Simulation summary

- trigonal IrZnBr6 (P3): PET-OMAD-S (machine-learned potential) unit cell volume 613.0 Å³, number of atoms in the cell 24
- trigonal Zn6Se5Te (P3m1): PET-OMat-S (machine-learned potential) unit cell volume 295.3 Å³, number of formula units Z 1, volume per atom 24.61 Å³
- tetragonal CoIrSr2Si2 (P-4m2): MS-PBEl unit cell volume 145.6 Å³, number of atoms in the cell 6
- hexagonal Li7N2F (P6_3mc): r2SCAN unit cell volume 194.2 Å³, number of formula units Z 2
- NaSb (P21/c): vdW-DF3-opt2 unit cell volume 469.4 Å³, number of atoms in the cell 16
- Ba3PbTi2Nb2O12 (I4mm): PBEsol unit cell volume (Z = 2) 518.3 Å³
- orthorhombic Os2LaB2 (Fddd): r2SCAN+rVV10 unit cell volume (Z = 8) 610.8 Å³
- CsMg4P3 (P4/mmm): r2SCAN unit cell volume 201.4 Å³, number of formula units Z 1